| compound | symmetry | functional | density of states at the Fermi energy [per eV per atom] |
|---|---|---|---|
| monoclinic Ti$_{4}$NbRu | C2/m, #12 | r²SCAN | 1.13 |